DFT results

According to r2SCAN+rVV10, with faces that a learned potential relaxed and DFT didn't, AgCuZnSnO$_{4}$ in I-4, #82 (face: (0 0 1)) has a formation energy of a 5 nm nanoparticle from MLIP-relaxed slabs (no DFT relaxation) of -0.954 eV atom⁻¹. At the r2SCAN level, β-LiAl shows a R at λ = 450 nm of 69 %, a R at λ = 550 nm of 63 %, a R at λ = 633 nm of 64 % and a R at λ = 650 nm of 64 %.